First-principles data

## orthorhombic C₇BrF₄N (Pna2₁, No. 33), at 3 GPa
revM11 results
calculated Eg (direct): 9.076 eV

## rhombohedral bismuth scandium telluride (BiScTe₃) (R3m, No. 160), Te-site N, Wyckoff position 3a at (0, 0, 0.82), chemical potentials most favourable to the defect
r2SCAN+rVV10 with HSE06 band edges results
formation energy (charge 0, Fermi level at VBM): 1.72 eV
formation energy (charge -1, Fermi level at VBM): 1.73 eV

## tetragonal calcium lanthanum telluride (CaLa₂Te₄) (I4̄2d, No. 122)
DFT-HSE06 results
calculated smallest direct band-gap energy Eg,dir: 1.87 eV
calculated band gap including spin-orbit coupling: 1.57 eV

## orthorhombic Cu₃NbTe₂Se₂ (Cmm2, No. 35)
DFT-r2SCAN results
incompressibility: 37 GPa

## orthorhombic TiMo intermetallic (Imma, No. 74)
DFT-r2SCAN results
average interband dielectric loss factor ε″ over the 800–2500 nm band: 42

## Pa4NpO10 (R-3m)
DFT-r2SCAN results
plasma energy ħω_p: 1.04 eV
√⟨v_F²⟩: 1.32 ×10⁵ m/s
figure of merit ρ0λ: 66.0 ×10⁻¹⁶ Ω m²
ħω_p,min: 0.28 eV
ωp,max: 1.26 eV
ρ × λ (best axis): 45.7 ×10⁻¹⁶ Ω m²

## AlTi4N3 (P63/mmc)
DFT-r2SCAN results
free-carrier plasma energy without interband screening: 1.68 eV
lowest-energy plasmon: 13.58 eV
LSPR quality factor −ε′/ε″ (λ = 633 nm): 0.35
solar absorptance αs (opaque): 39 %
fraction of daylight transmitted by a 10-nm-thick film: 22 %
spectral width of the hyperbolic regime: 0.00 eV

## tetragonal CO₂ (P4₂/mnm, No. 136)
r2SCAN+rVV10 results
calculated energy gap: 7.19 eV